Calculated properties

formula	space group	system	theory	remark	result
PdLa₂S₃	C2/c	electrons as charge carriers	HSE06+SOC	-	peak thermoelectric power factor per relaxation time at 300 K 2.8 ×10¹⁰ W/(m K² s); peak thermoelectric power factor per relaxation time at 600 K 7.5 ×10¹⁰ W/(m K² s); peak thermoelectric power factor per relaxation time at 900 K 13 ×10¹⁰ W/(m K² s)
Ca₃LiSbO₆	R3̄c	electrons as charge carriers	r2SCAN+SOC	-	peak thermoelectric power factor per relaxation time at 300 K 2.8 ×10¹⁰ W/(m K² s); peak thermoelectric power factor per relaxation time at 600 K 7.6 ×10¹⁰ W/(m K² s); peak thermoelectric power factor per relaxation time at 900 K 13 ×10¹⁰ W/(m K² s)
YPSe₃S	P1̄	valence-band holes	HSE06+SOC	-	peak thermoelectric power factor per relaxation time at 300 K 10 ×10¹⁰ W/(m K² s); peak thermoelectric power factor per relaxation time at 600 K 24 ×10¹⁰ W/(m K² s); peak thermoelectric power factor per relaxation time at 900 K 35 ×10¹⁰ W/(m K² s)
CuLiO	I4/mmm	valence-band holes	r2SCAN+SOC	The undoped crystal's own electrons and holes change the coefficient by 10 μV/K or more up to 10¹⁸ per cm³ at 900 K, and the second set's often at heavier doping and lower temperature too. Those values hang on the gap, and on giving electrons and holes the same relaxation time. r2SCAN usually makes a gap too narrow. HSE06 gives these bands a gap of 2.29 eV	peak thermoelectric power factor per relaxation time at 300 K 5.7 ×10¹⁰ W/(m K² s); peak thermoelectric power factor per relaxation time at 600 K 12 ×10¹⁰ W/(m K² s); peak thermoelectric power factor per relaxation time at 900 K 19 ×10¹⁰ W/(m K² s)
double perovskite TiCa₂SiO₆	-	electrons as charge carriers	r2SCAN+SOC	-	peak thermoelectric power factor per relaxation time at 300 K 25 ×10¹⁰ W/(m K² s); peak thermoelectric power factor per relaxation time at 600 K 58 ×10¹⁰ W/(m K² s); peak thermoelectric power factor per relaxation time at 900 K 77 ×10¹⁰ W/(m K² s)
SnGe2F6	C2/c	holes	HSE06+SOC	-	peak thermoelectric power factor per relaxation time at 300 K 13 ×10¹⁰ W/(m K² s); peak thermoelectric power factor per relaxation time at 600 K 22 ×10¹⁰ W/(m K² s); peak thermoelectric power factor per relaxation time at 900 K 26 ×10¹⁰ W/(m K² s)
InCdPSe	R3m	electrons as charge carriers	HSE06+SOC	-	peak thermoelectric power factor per relaxation time at 300 K 1.2 ×10¹⁰ W/(m K² s); peak thermoelectric power factor per relaxation time at 600 K 3.3 ×10¹⁰ W/(m K² s); peak thermoelectric power factor per relaxation time at 900 K 5.9 ×10¹⁰ W/(m K² s)
Mo₂V₂O₁₁	R3̄m	electrons as charge carriers	HSE06+SOC	-	peak thermoelectric power factor per relaxation time at 300 K 12 ×10¹⁰ W/(m K² s); peak thermoelectric power factor per relaxation time at 600 K 38 ×10¹⁰ W/(m K² s); peak thermoelectric power factor per relaxation time at 900 K 58 ×10¹⁰ W/(m K² s)
NaClO₄·2H₂O	P1̄	valence-band holes	HSE06+SOC	The holes are so heavy that they may hop rather than move in bands, which the calculation assumes	peak thermoelectric power factor per relaxation time at 300 K 4.4 ×10¹⁰ W/(m K² s); peak thermoelectric power factor per relaxation time at 600 K 3.9 ×10¹⁰ W/(m K² s); peak thermoelectric power factor per relaxation time at 900 K 3.2 ×10¹⁰ W/(m K² s)
Ga2Se3	I41md	holes	r2SCAN+SOC	-	maximum PF/τ at 300 K with a Seebeck coefficient of at least 100 μV/K in magnitude 6.4 ×10¹⁰ W/(m K² s)
yttrium sesquichloride (Y₂Cl₃)	C2/m	electrons as charge carriers	r2SCAN+SOC	The undoped crystal's own electrons and holes change the coefficient by 10 μV/K or more up to 10¹⁸ per cm³ at 600 K and up to 10¹⁹ at 900 K, and the second set's often at heavier doping and lower temperature too. Those values hang on the gap, and on giving electrons and holes the same relaxation time. r2SCAN usually makes a gap too narrow. HSE06 gives these bands a gap of 1.22 eV	peak thermoelectric power factor per relaxation time at 300 K 9.5 ×10¹⁰ W/(m K² s); peak thermoelectric power factor per relaxation time at 600 K 23 ×10¹⁰ W/(m K² s); peak thermoelectric power factor per relaxation time at 900 K 31 ×10¹⁰ W/(m K² s)
AuSr₂As	Fm3̄m	valence-band holes	r2SCAN+SOC	The undoped crystal's own electrons and holes change the coefficient by 10 μV/K or more up to 10¹⁸ per cm³ at 600 K and up to 10¹⁹ at 900 K, and the second set's often at heavier doping and lower temperature too. Those values hang on the gap, and on giving electrons and holes the same relaxation time. r2SCAN usually makes a gap too narrow. HSE06 gives these bands a gap of 0.72 eV	peak thermoelectric power factor per relaxation time at 300 K 28 ×10¹⁰ W/(m K² s); peak thermoelectric power factor per relaxation time at 600 K 83 ×10¹⁰ W/(m K² s); peak thermoelectric power factor per relaxation time at 900 K 130 ×10¹⁰ W/(m K² s)
GaBe₂CuS₄	I4̄2m	valence-band holes	HSE06+SOC	-	peak thermoelectric power factor per relaxation time at 300 K 13 ×10¹⁰ W/(m K² s); peak thermoelectric power factor per relaxation time at 600 K 44 ×10¹⁰ W/(m K² s); peak thermoelectric power factor per relaxation time at 900 K 72 ×10¹⁰ W/(m K² s)
alpha-calcium diphosphate	-	electrons as charge carriers	r2SCAN+SOC	-	peak thermoelectric power factor per relaxation time at 300 K 3.0 ×10¹⁰ W/(m K² s); peak thermoelectric power factor per relaxation time at 600 K 8.3 ×10¹⁰ W/(m K² s); peak thermoelectric power factor per relaxation time at 900 K 14 ×10¹⁰ W/(m K² s)
cubic zirconium dioxide	Fm3̄m	electrons as charge carriers	r2SCAN+SOC	-	peak thermoelectric power factor per relaxation time at 300 K 8.7 ×10¹⁰ W/(m K² s); peak thermoelectric power factor per relaxation time at 600 K 25 ×10¹⁰ W/(m K² s); peak thermoelectric power factor per relaxation time at 900 K 56 ×10¹⁰ W/(m K² s)
In₂GeSe	I4̄2d	valence-band holes	r2SCAN+SOC	The undoped crystal's own electrons and holes change the coefficient by 10 μV/K or more up to 10¹⁸ per cm³ at 300 K, up to 10¹⁹ at 600 K and up to 10²⁰ at 900 K, and the second set's often at heavier doping and lower temperature too. Those values, of which some even have their sign reversed, hang on the gap, and on giving electrons and holes the same relaxation time. r2SCAN usually makes a gap too narrow. HSE06 gives these bands a gap of 0.43 eV	peak thermoelectric power factor per relaxation time at 300 K 16 ×10¹⁰ W/(m K² s); peak thermoelectric power factor per relaxation time at 600 K 43 ×10¹⁰ W/(m K² s); peak thermoelectric power factor per relaxation time at 900 K 64 ×10¹⁰ W/(m K² s)
BiSF	Pnma	valence-band holes	r2SCAN+SOC	-	peak thermoelectric power factor per relaxation time at 300 K 34 ×10¹⁰ W/(m K² s); peak thermoelectric power factor per relaxation time at 600 K 57 ×10¹⁰ W/(m K² s); peak thermoelectric power factor per relaxation time at 900 K 67 ×10¹⁰ W/(m K² s)
beta-silicon nitride	-	electrons as charge carriers	HSE06+SOC	-	peak thermoelectric power factor per relaxation time at 300 K 17 ×10¹⁰ W/(m K² s); peak thermoelectric power factor per relaxation time at 600 K 53 ×10¹⁰ W/(m K² s); peak thermoelectric power factor per relaxation time at 900 K 95 ×10¹⁰ W/(m K² s)
Si2Te	Cmcm	electrons	HSE06+SOC	-	peak thermoelectric power factor per relaxation time at 300 K 12 ×10¹⁰ W/(m K² s); peak thermoelectric power factor per relaxation time at 600 K 37 ×10¹⁰ W/(m K² s); peak thermoelectric power factor per relaxation time at 900 K 70 ×10¹⁰ W/(m K² s)
CoTaSi	Pnma	electrons as charge carriers	r2SCAN+SOC	The undoped crystal's own electrons and holes change the coefficient by 10 μV/K or more up to 10²¹ per cm³ at 300 K, up to 10²¹ at 600 K and up to 10²¹ at 900 K, and the second set's often at heavier doping and lower temperature too. Those values, of which some even have their sign reversed, hang on the overlap, and on giving electrons and holes the same relaxation time. HSE06 gives these bands no gap	peak thermoelectric power factor per relaxation time at 300 K 1.1 ×10¹⁰ W/(m K² s); peak thermoelectric power factor per relaxation time at 600 K 2.3 ×10¹⁰ W/(m K² s); peak thermoelectric power factor per relaxation time at 900 K 2.8 ×10¹⁰ W/(m K² s)
half-Heusler RhZrSb	-	valence-band holes	HSE06+SOC	-	peak thermoelectric power factor per relaxation time at 300 K 9.2 ×10¹⁰ W/(m K² s); peak thermoelectric power factor per relaxation time at 600 K 33 ×10¹⁰ W/(m K² s); peak thermoelectric power factor per relaxation time at 900 K 67 ×10¹⁰ W/(m K² s)
OsSi2	C2/m	holes	HSE06+SOC	-	peak thermoelectric power factor per relaxation time at 300 K 22 ×10¹⁰ W/(m K² s); peak thermoelectric power factor per relaxation time at 600 K 45 ×10¹⁰ W/(m K² s); peak thermoelectric power factor per relaxation time at 900 K 65 ×10¹⁰ W/(m K² s)
La2AuP2O	C2/m	holes	r2SCAN+SOC	The undoped crystal's own electrons and holes change the coefficient by 10 μV/K or more up to 10¹⁹ per cm³ at 300 K, up to 10²⁰ at 600 K and up to 10²⁰ at 900 K, and the second set's often at heavier doping and lower temperature too. Those values, of which some even have their sign reversed, hang on the gap, and on giving electrons and holes the same relaxation time. r2SCAN usually makes a gap too narrow. HSE06 gives these bands a gap of 0.18 eV	maximum PF/τ at 300 K with a Seebeck coefficient of at least 100 μV/K in magnitude 5.8 ×10¹⁰ W/(m K² s)
calcium phosphide (Ca₃P₂)	C2/m	valence-band holes	r2SCAN+SOC	-	peak thermoelectric power factor per relaxation time at 300 K 9.3 ×10¹⁰ W/(m K² s)
matlockite-type calcium hydride chloride	-	electrons as charge carriers	HSE06+SOC	-	maximum PF/τ at 600 K with a Seebeck coefficient of at least 100 μV/K in magnitude 9.7 ×10¹⁰ W/(m K² s); maximum PF/τ at 900 K with a Seebeck coefficient of at least 100 μV/K in magnitude 20 ×10¹⁰ W/(m K² s)
AlMgON	Pca2₁	valence-band holes	HSE06+SOC	-	peak thermoelectric power factor per relaxation time at 300 K 10 ×10¹⁰ W/(m K² s); peak thermoelectric power factor per relaxation time at 600 K 17 ×10¹⁰ W/(m K² s); peak thermoelectric power factor per relaxation time at 900 K 24 ×10¹⁰ W/(m K² s)
Zr₂TeS₃	C2/m	electrons as charge carriers	r2SCAN+SOC	The undoped crystal's own electrons and holes change the coefficient by 10 μV/K or more up to 10¹⁹ per cm³ at 300 K, up to 10²⁰ at 600 K and up to 10²¹ at 900 K, and the second set's often at heavier doping and lower temperature too. Those values, of which some even have their sign reversed, hang on the gap, and on giving electrons and holes the same relaxation time. r2SCAN usually makes a gap too narrow. HSE06 gives these bands a gap of 0.39 eV	maximum PF/τ at 300 K with a Seebeck coefficient of at least 100 μV/K in magnitude 14 ×10¹⁰ W/(m K² s)
SnMgCu₂Te₄	I4̄	valence-band holes	HSE06+SOC	-	peak thermoelectric power factor per relaxation time at 300 K 5.1 ×10¹⁰ W/(m K² s); peak thermoelectric power factor per relaxation time at 600 K 16 ×10¹⁰ W/(m K² s); peak thermoelectric power factor per relaxation time at 900 K 32 ×10¹⁰ W/(m K² s)
brucite magnesium hydroxide	P3̄m1	valence-band holes	HSE06+SOC	-	peak thermoelectric power factor per relaxation time at 300 K 20 ×10¹⁰ W/(m K² s); peak thermoelectric power factor per relaxation time at 600 K 45 ×10¹⁰ W/(m K² s); peak thermoelectric power factor per relaxation time at 900 K 64 ×10¹⁰ W/(m K² s)
scandium dihydrogen phosphate (Sc(H₂PO₄)₃)	R3c	valence-band holes	r2SCAN+SOC	The holes are so heavy that they may hop rather than move in bands, which the calculation assumes	peak thermoelectric power factor per relaxation time at 300 K 4.5 ×10¹⁰ W/(m K² s); peak thermoelectric power factor per relaxation time at 600 K 4.7 ×10¹⁰ W/(m K² s); peak thermoelectric power factor per relaxation time at 900 K 4.6 ×10¹⁰ W/(m K² s)
BiBa₂SbS₅	Cmc2₁	electrons as charge carriers	HSE06+SOC	-	maximum PF/τ at 600 K with a Seebeck coefficient of at least 100 μV/K in magnitude 7.8 ×10¹⁰ W/(m K² s)
AgPN2	I-42d	holes	r2SCAN+SOC	-	peak thermoelectric power factor per relaxation time at 300 K 19 ×10¹⁰ W/(m K² s); peak thermoelectric power factor per relaxation time at 600 K 45 ×10¹⁰ W/(m K² s); peak thermoelectric power factor per relaxation time at 900 K 57 ×10¹⁰ W/(m K² s)